First-principles data

Q: What does r2SCAN+SOC give for Mg3Hf2ZrN6 (#12)?
A: The Seebeck coefficient S of the undoped material in its most conductive direction at 900 K is -464 μV/K, the Seebeck coeff. (intrinsic, 2nd most conductive direction, 900 K) is -463 μV/K and the intrinsic S at T = 900 K along the principal axis with the smallest σ is -347 μV/K.

Task: estimate the r2SCAN+SOC result for perovskite SrHfS3 (Pnma).
Answer: Seebeck coefficient at zero doping and T = 900 K -586 μV/K

Q: What does r2SCAN+SOC give for BiSbTe2S (#160) (remark: The undoped crystal's own electrons and holes change the coefficient by 10 μV/K or more up to 10¹⁸ per cm³ at 300 K, up to 10¹⁹ at 600 K and up to 10²⁰ at 900 K, and the second set's often at heavier doping and lower temperature too. Those values hang on the gap, and on giving electrons and holes the same relaxation time. r2SCAN usually makes a gap too narrow. HSE06 gives these bands a gap of 0.05 eV)?
A: The a-axis Seebeck coefficient α_a (undoped, T = 600 K) is -66 μV/K, the S_c (undoped, 600 K) is 184 μV/K and the S_c (undoped, 900 K) is 232 μV/K.

Task: estimate the HSE06+SOC result for GeS (P21/m).
Answer: Seebeck coefficient at zero doping and T = 300 K -13 μV/K, Seebeck coefficient at zero doping and T = 600 K -14 μV/K and Seebeck coefficient at zero doping and T = 900 K -17 μV/K

Q: What does DFT-HSE06 give for TmAgTe2 (P-421m)?
A: The a-axis Seebeck coefficient α_a (undoped, T = 900 K) is 348 μV/K and the S_c (undoped, 900 K) is -210 μV/K.

Task: estimate the r2SCAN+SOC result for LiErGe (P-62m) (remark: The undoped crystal's own electrons and holes change the coefficient by 10 μV/K or more up to 10²⁰ per cm³ at 300 K, up to 10²⁰ at 600 K and up to 10²¹ at 900 K, and the second set's often at heavier doping and lower temperature too. Those values, of which some even have their sign reversed, hang on the overlap, and on giving electrons and holes the same relaxation time. r2SCAN can close a real gap. In the DFT code and without spin-orbit coupling, HSE06 gives these bands no gap).
Answer: Seebeck coefficient at zero doping and T = 300 K -34 μV/K, Seebeck coefficient at zero doping and T = 600 K -30 μV/K and Seebeck coefficient at zero doping and T = 900 K -25 μV/K

Q: What does r2SCAN+SOC give for Ag2SiTe3 (#9) (remark: The undoped crystal's own electrons and holes change the coefficient by 10 μV/K or more up to 10¹⁸ per cm³ at 600 K and up to 10¹⁹ at 900 K, and the second set's often at heavier doping and lower temperature too. Those values hang on the gap, and on giving electrons and holes the same relaxation time. r2SCAN usually makes a gap too narrow. HSE06 gives these bands a gap of 0.94 eV)?
A: The Seebeck coefficient at zero doping and T = 300 K is -530 μV/K, the Seebeck coefficient at zero doping and T = 600 K is -261 μV/K and the Seebeck coefficient at zero doping and T = 900 K is -135 μV/K.

Task: estimate the HSE06+SOC result for CaIrIn4 (#51).
Answer: S_c (undoped, 300 K) -1 μV/K, S_c (undoped, 600 K) -2 μV/K and S_c (undoped, 900 K) -4 μV/K

Task: estimate the r2SCAN+SOC result for Sc2HfS5 (Cmcm).
Answer: a-axis Seebeck coefficient α_a (undoped, T = 900 K) -606 μV/K, undoped b-axis Seebeck coefficient at 900 K 136 μV/K and S_c (undoped, 900 K) 932 μV/K

Q: What does r2SCAN+SOC give for ordered InSe0.5S0.5 (#160) (remark: The undoped crystal's own electrons and holes change the coefficient by 10 μV/K or more up to 10¹⁸ per cm³ at 300 K, up to 10¹⁹ at 600 K and up to 10²⁰ at 900 K, and the second set's often at heavier doping and lower temperature too. Those values, of which some even have their sign reversed, hang on the gap, and on giving electrons and holes the same relaxation time. r2SCAN usually makes a gap too narrow. HSE06 gives these bands a gap of 0.49 eV)?
A: The a-axis Seebeck coefficient α_a (undoped, T = 300 K) is -452 μV/K, the a-axis Seebeck coefficient α_a (undoped, T = 600 K) is -290 μV/K, the a-axis Seebeck coefficient α_a (undoped, T = 900 K) is -233 μV/K, the S_c (undoped, 300 K) is 311 μV/K, the S_c (undoped, 600 K) is 177 μV/K and the S_c (undoped, 900 K) is 110 μV/K.

Task: estimate the r2SCAN+SOC result for chalcopyrite zinc tin nitride (#122) (remark: The undoped crystal's own electrons and holes change the coefficient by 10 μV/K or more up to 10¹⁹ per cm³ at 600 K and up to 10²⁰ at 900 K, and the second set's often at heavier doping and lower temperature too. Those values, of which some even have their sign reversed, hang on the gap, and on giving electrons and holes the same relaxation time. r2SCAN usually makes a gap too narrow. HSE06 gives these bands a gap of 1.18 eV).
Answer: Seebeck coefficient at zero doping and T = 300 K -514 μV/K, Seebeck coefficient at zero doping and T = 600 K -225 μV/K and Seebeck coefficient at zero doping and T = 900 K -142 μV/K

Q: What does HSE06+SOC give for PbSe2 (lead diselenide) (#140)?
A: The a-axis Seebeck coefficient α_a (undoped, T = 300 K) is -69 μV/K, the a-axis Seebeck coefficient α_a (undoped, T = 600 K) is -64 μV/K, the a-axis Seebeck coefficient α_a (undoped, T = 900 K) is -42 μV/K, the S_c (undoped, 300 K) is -1 μV/K, the S_c (undoped, 600 K) is -26 μV/K and the S_c (undoped, 900 K) is -53 μV/K.

Task: estimate the r2SCAN+SOC result for CuBSe2 (C2/m) (remark: The undoped crystal's own electrons and holes change the coefficient by 10 μV/K or more up to 10²¹ per cm³ at 300 K, up to 10²¹ at 600 K and up to 10²¹ at 900 K, and the second set's often at heavier doping and lower temperature too. Those values hang on the overlap, and on giving electrons and holes the same relaxation time. r2SCAN can close a real gap).
Answer: intrinsic S at T = 300 K along the principal axis with the smallest σ 16 μV/K, intrinsic S at T = 600 K along the principal axis with the smallest σ 21 μV/K and intrinsic S at T = 900 K along the principal axis with the smallest σ 21 μV/K

Q: What does r2SCAN+SOC give for SrBiBS4 (#12)?
A: The Seebeck coefficient at zero doping and T = 900 K is -235 μV/K.

Task: estimate the r2SCAN+SOC result for GeTe (germanium(II) telluride) (#62) (remark: The undoped crystal's own electrons and holes change the coefficient by 10 μV/K or more up to 10¹⁹ per cm³ at 600 K and up to 10²⁰ at 900 K, and the second set's often at heavier doping and lower temperature too. Those values, of which some even have their sign reversed, hang on the gap, and on giving electrons and holes the same relaxation time. r2SCAN usually makes a gap too narrow. HSE06 gives these bands a gap of 0.48 eV).
Answer: Seebeck coefficient at zero doping and T = 300 K -67 μV/K, Seebeck coefficient at zero doping and T = 600 K -51 μV/K and Seebeck coefficient at zero doping and T = 900 K -54 μV/K

Task: estimate the r2SCAN+SOC result for CaPd2F6 (#15) (remark: The undoped crystal's own electrons and holes change the coefficient by 10 μV/K or more up to 10¹⁹ per cm³ at 900 K, and the second set's often at heavier doping and lower temperature too. Those values hang on the gap, and on giving electrons and holes the same relaxation time. r2SCAN usually makes a gap too narrow. HSE06 gives these bands a gap of 2.71 eV).
Answer: Seebeck coefficient S of the undoped material in its most conductive direction at 600 K -289 μV/K, Seebeck coefficient S of the undoped material in its most conductive direction at 900 K -216 μV/K, Seebeck coeff. (intrinsic, 2nd most conductive direction, 600 K) 799 μV/K, Seebeck coeff. (intrinsic, 2nd most conductive direction, 900 K) 568 μV/K, intrinsic S at T = 600 K along the principal axis with the smallest σ -916 μV/K and intrinsic S at T = 900 K along the principal axis with the smallest σ -635 μV/K

Task: estimate the r2SCAN+SOC result for BiInSe3 (#36) (remark: The undoped crystal's own electrons and holes change the coefficient by 10 μV/K or more up to 10¹⁸ per cm³ at 900 K, and the second set's often at heavier doping and lower temperature too. Those values hang on the gap, and on giving electrons and holes the same relaxation time. r2SCAN usually makes a gap too narrow. HSE06 gives these bands a gap of 1.15 eV).
Answer: a-axis Seebeck coefficient α_a (undoped, T = 600 K) -262 μV/K, a-axis Seebeck coefficient α_a (undoped, T = 900 K) -157 μV/K, undoped b-axis Seebeck coefficient at 600 K -568 μV/K, undoped b-axis Seebeck coefficient at 900 K -368 μV/K and S_c (undoped, 900 K) -159 μV/K

Q: What does HSE06+SOC give for Ba2BiO4 (P1)?
A: The Seebeck coefficient S of the undoped material in its most conductive direction at 300 K is -310 μV/K, the Seebeck coefficient S of the undoped material in its most conductive direction at 600 K is -182 μV/K, the Seebeck coefficient S of the undoped material in its most conductive direction at 900 K is -142 μV/K, the Seebeck coeff. (intrinsic, 2nd most conductive direction, 300 K) is -287 μV/K, the Seebeck coeff. (intrinsic, 2nd most conductive direction, 600 K) is -165 μV/K and the Seebeck coeff. (intrinsic, 2nd most conductive direction, 900 K) is -132 μV/K.

Q: What does r2SCAN+SOC give for Hg2CdTe2S (#36) (remark: The undoped crystal's own electrons and holes change the coefficient by 10 μV/K or more up to 10¹⁸ per cm³ at 300 K, up to 10¹⁹ at 600 K and up to 10²⁰ at 900 K, and the second set's often at heavier doping and lower temperature too. Those values, of which some even have their sign reversed, hang on the gap, and on giving electrons and holes the same relaxation time. r2SCAN usually makes a gap too narrow. HSE06 gives these bands a gap of 0.47 eV)?
A: The S_c (undoped, 300 K) is -159 μV/K, the S_c (undoped, 600 K) is -118 μV/K and the S_c (undoped, 900 K) is -103 μV/K.

Task: estimate the r2SCAN+SOC result for Ag2HgSnTe3S (#8) (remark: The undoped crystal's own electrons and holes change the coefficient by 10 μV/K or more up to 10¹⁸ per cm³ at 300 K, up to 10¹⁹ at 600 K and up to 10²⁰ at 900 K, and the second set's often at heavier doping and lower temperature too. Those values, of which some even have their sign reversed, hang on the gap, and on giving electrons and holes the same relaxation time. r2SCAN usually makes a gap too narrow. HSE06 gives these bands a gap of 0.43 eV).
Answer: Seebeck coefficient S of the undoped material in its most conductive direction at 300 K -11 μV/K, Seebeck coefficient S of the undoped material in its most conductive direction at 600 K -31 μV/K, Seebeck coefficient S of the undoped material in its most conductive direction at 900 K -28 μV/K, Seebeck coeff. (intrinsic, 2nd most conductive direction, 300 K) -238 μV/K, Seebeck coeff. (intrinsic, 2nd most conductive direction, 600 K) -185 μV/K and Seebeck coeff. (intrinsic, 2nd most conductive direction, 900 K) -160 μV/K

Task: estimate the r2SCAN+SOC result for Cu4TiS4 (#121).
Answer: Seebeck coefficient at zero doping and T = 900 K -207 μV/K

Q: What does r2SCAN+SOC give for Ga3AsS3 (#8)?
A: The Seebeck coefficient at zero doping and T = 900 K is -372 μV/K.

Task: estimate the r2SCAN+SOC result for SrGa2P2 (#166) (remark: The undoped crystal's own electrons and holes change the coefficient by 10 μV/K or more up to 10¹⁸ per cm³ at 600 K and up to 10¹⁹ at 900 K, and the second set's often at heavier doping and lower temperature too. Those values hang on the gap, and on giving electrons and holes the same relaxation time. r2SCAN usually makes a gap too narrow. HSE06 gives these bands a gap of 0.56 eV).
Answer: a-axis Seebeck coefficient α_a (undoped, T = 300 K) -235 μV/K, a-axis Seebeck coefficient α_a (undoped, T = 600 K) -204 μV/K, a-axis Seebeck coefficient α_a (undoped, T = 900 K) -192 μV/K, S_c (undoped, 300 K) 503 μV/K, S_c (undoped, 600 K) 294 μV/K and S_c (undoped, 900 K) 230 μV/K

Task: estimate the r2SCAN+SOC result for Cs5Nb2S4Cl9 (#71).
Answer: a-axis Seebeck coefficient α_a (undoped, T = 900 K) 320 μV/K and S_c (undoped, 900 K) 115 μV/K

Q: What does r2SCAN+SOC give for emplectite (BiCuS2) (remark: The undoped crystal's own electrons and holes change the coefficient by 10 μV/K or more up to 10¹⁹ per cm³ at 600 K and up to 10²⁰ at 900 K, and the second set's often at heavier doping and lower temperature too. Those values, of which some even have their sign reversed, hang on the gap, and on giving electrons and holes the same relaxation time. r2SCAN usually makes a gap too narrow)?
A: The a-axis Seebeck coefficient α_a (undoped, T = 300 K) is -625 μV/K, the a-axis Seebeck coefficient α_a (undoped, T = 600 K) is -395 μV/K, the a-axis Seebeck coefficient α_a (undoped, T = 900 K) is -297 μV/K, the undoped b-axis Seebeck coefficient at 300 K is -391 μV/K, the undoped b-axis Seebeck coefficient at 600 K is -56 μV/K and the undoped b-axis Seebeck coefficient at 900 K is 33 μV/K.

Q: What does r2SCAN+SOC give for Cs2PtC2 (P-3m1) (remark: The undoped crystal's own electrons and holes change the coefficient by 10 μV/K or more up to 10¹⁸ per cm³ at 900 K, and the second set's often at heavier doping and lower temperature too. Those values hang on the gap, and on giving electrons and holes the same relaxation time. r2SCAN usually makes a gap too narrow. HSE06 gives these bands a gap of 1.53 eV)?
A: The a-axis Seebeck coefficient α_a (undoped, T = 600 K) is -856 μV/K, the a-axis Seebeck coefficient α_a (undoped, T = 900 K) is -624 μV/K, the S_c (undoped, 600 K) is 117 μV/K and the S_c (undoped, 900 K) is 87 μV/K.

Q: What does r2SCAN+SOC give for LaY2In3Te6 (#12) (remark: The undoped crystal's own electrons and holes change the coefficient by 10 μV/K or more up to 10¹⁸ per cm³ at 300 K, up to 10¹⁹ at 600 K and up to 10¹⁹ at 900 K, and the second set's often at heavier doping and lower temperature too. Those values hang on the gap, and on giving electrons and holes the same relaxation time. r2SCAN usually makes a gap too narrow. HSE06 gives these bands a gap of 0.28 eV)?
A: The Seebeck coefficient S of the undoped material in its most conductive direction at 300 K is 4 μV/K, the Seebeck coefficient S of the undoped material in its most conductive direction at 600 K is -7 μV/K, the Seebeck coefficient S of the undoped material in its most conductive direction at 900 K is 0 μV/K, the Seebeck coeff. (intrinsic, 2nd most conductive direction, 300 K) is 293 μV/K, the Seebeck coeff. (intrinsic, 2nd most conductive direction, 600 K) is 186 μV/K and the Seebeck coeff. (intrinsic, 2nd most conductive direction, 900 K) is -1 μV/K.

Q: What does r2SCAN+SOC give for Dy2O2Te (dysprosium oxide telluride) (#139)?
A: The Seebeck coefficient at zero doping and T = 900 K is 488 μV/K.

Task: estimate the HSE06+SOC result for AuS (gold monosulfide) (#12).
Answer: Seebeck coefficient at zero doping and T = 600 K -324 μV/K and Seebeck coefficient at zero doping and T = 900 K -231 μV/K

Task: estimate the r2SCAN+SOC result for Cu3PSe4 (copper selenophosphate) (#121) (remark: The undoped crystal's own electrons and holes change the coefficient by 10 μV/K or more up to 10¹⁸ per cm³ at 300 K, up to 10¹⁹ at 600 K and up to 10²⁰ at 900 K, and the second set's often at heavier doping and lower temperature too. Those values, of which some even have their sign reversed, hang on the gap, and on giving electrons and holes the same relaxation time. r2SCAN usually makes a gap too narrow. HSE06 gives these bands a gap of 0.89 eV).
Answer: a-axis Seebeck coefficient α_a (undoped, T = 300 K) -174 μV/K, a-axis Seebeck coefficient α_a (undoped, T = 600 K) -70 μV/K, a-axis Seebeck coefficient α_a (undoped, T = 900 K) -37 μV/K, S_c (undoped, 300 K) -60 μV/K, S_c (undoped, 600 K) 37 μV/K and S_c (undoped, 900 K) 84 μV/K

Q: What does r2SCAN+SOC give for Ag2HgSiSe3S (Cm) (remark: The undoped crystal's own electrons and holes change the coefficient by 10 μV/K or more up to 10¹⁸ per cm³ at 600 K and up to 10¹⁹ at 900 K, and the second set's often at heavier doping and lower temperature too. Those values, of which some even have their sign reversed, hang on the gap, and on giving electrons and holes the same relaxation time. r2SCAN usually makes a gap too narrow. HSE06 gives these bands a gap of 1.21 eV)?
A: The Seebeck coefficient at zero doping and T = 600 K is -360 μV/K and the Seebeck coefficient at zero doping and T = 900 K is -261 μV/K.

Task: estimate the r2SCAN+SOC result for Cu3AsSeS3 (#8) (remark: The undoped crystal's own electrons and holes change the coefficient by 10 μV/K or more up to 10²⁰ per cm³ at 300 K, up to 10²¹ at 600 K and up to 10²¹ at 900 K, and the second set's often at heavier doping and lower temperature too. Those values hang on the overlap, and on giving electrons and holes the same relaxation time. r2SCAN can close a real gap. HSE06 gives these bands a gap of 0.39 eV).
Answer: intrinsic S at T = 300 K along the principal axis with the smallest σ 35 μV/K, intrinsic S at T = 600 K along the principal axis with the smallest σ 76 μV/K and intrinsic S at T = 900 K along the principal axis with the smallest σ 106 μV/K